First-principles data

With PBE+D3(BJ), we obtain for P-Cu2WS4 a unit-cell volume of 146.6 Å³ and a number of formula units Z of 1.